Al3O3N in Pnma, orthorhombic, mobile electrons by HSE06+SOC → absolute Seebeck coefficient S(T = 300 K) at doping level N = 1e+18 cm⁻³ -366 μV K⁻¹, absolute Seebeck coefficient S(T = 300 K) at doping level N = 1e+19 cm⁻³ -179 μV K⁻¹, absolute Seebeck coefficient S(T = 300 K) at doping level N = 1e+20 cm⁻³ -52 μV K⁻¹
Na6BeS4 in P63mc by r²SCAN → nearest-neighbour Be–S distance 2.17 Å, nearest-neighbour Na–S distance 2.75 Å
ordered Cd0.25Zn0.75O in Pmn2_1, orthorhombic, (010) surface by r2SCAN+rVV10 → surface energy σ 1.17 J/m2
SrMgAg2Si2 in P-3m1, trigonal by TM → E_f -0.22 eV/atom